First-principles data

monoclinic Hf2TiS5Se in Cm, no. 8 | rVV10 | cell volume: 400.4 Å³ | number of formula units Z: 2
tetragonal ordered Sc0.25Ga0.25Al0.5N in P-42m, no. 111 | LDA | conventional cell volume (8 atoms): 90.62 Å³
monoclinic BiRuO4 in P21/c, no. 14 | r2SCAN | volume of the conventional unit cell: 302.6 Å³ | number of formula units Z: 4
hexagonal VAlO3 in P63/mmc, no. 194 | r2SCAN | unit cell volume: 97.08 Å³ | number of atoms in the cell: 10
monoclinic CoSn in C2/m, no. 12 | r2SCAN | cell volume (16 atoms): 257.5 Å³
tetragonal WRuN in P4/nmm, no. 129 | r2SCAN | unit cell volume: 69.00 Å³ | number of formula units Z: 2
AlBP2 in R3m | CHGNet 0.3.0 (machine-learned potential) | unit-cell volume (hexagonal axes, 12 atoms): 187.0 Å³ | volume per atom: 15.58 Å³
trigonal Hf3Se2 in P-3m1, no. 164 | r2SCAN | volume of the conventional unit cell: 121.4 Å³ | number of atoms in the cell: 5
triclinic Rb2NaMn3F12 in P-1, no. 2 | r2SCAN+U | volume of the conventional unit cell (36 atoms): 539.6 Å³ | volume per atom: 14.99 Å³
tetragonal W7Mo in P-4m2, no. 115 | rVV10 | cell volume V: 134.0 Å³ | number of formula units Z: 1
tetragonal Ca5Ga in P4/mmm, no. 123 | r2SCAN | unit cell volume (Z = 1): 218.8 Å³ | volume per atom: 36.47 Å³
rhombohedral GdAlO3 in R-3c, no. 167 | SevenNet-0 (machine-learned potential) | unit cell volume (hexagonal axes): 317.3 Å³ | number of formula units Z: 6
tetragonal Ag4Sn in I4/m, no. 87 | HSE06 | cell volume V: 187.7 Å³ | number of atoms in the cell: 10 | volume per atom: 18.77 Å³
cubic Fe13Si3 in Pm-3m, no. 221 | r2SCAN | cell volume (Z = 1): 181.4 Å³
tetragonal Ga2SiTe in P-4m2, no. 115 | r2SCAN | unit cell volume (4 atoms): 103.0 Å³
triclinic NbRe5Te8 in P1, no. 1 | r2SCAN+rVV10 | cell volume V (Z = 1): 355.3 Å³
CaAlSi4N7 in P63mc | r2SCAN | unit cell volume (26 atoms): 264.4 Å³
monoclinic Ca6SeS5 in C2/m, no. 12 | HSE06 | unit cell volume (Z = 2): 568.2 Å³
orthorhombic GaAl2P2As in Imm2, no. 44 | LAK | cell volume: 261.0 Å³ | number of atoms in the cell: 12 | volume per atom: 21.75 Å³
tetragonal BiScAl2O6 in I-42m, no. 121 | MACE-MPA-0 (machine-learned potential) | conventional cell volume (20 atoms): 207.5 Å³
monoclinic LiLaSn2 in P21/m, no. 11 | r2SCAN | volume of the conventional unit cell: 203.1 Å³ | number of atoms in the cell: 8 | volume per atom: 25.39 Å³
rock-salt SrSe in Fm-3m | PBEsol | volume of the unit cell (Z = 4): 238.6 Å³
NaCl-type CaTe | PBEsol | volume of the conventional unit cell: 249.1 Å³ | number of atoms in the cell: 8
Mn2Cu2ZnAl in C2/m | r2SCAN | conventional cell volume (12 atoms): 164.9 Å³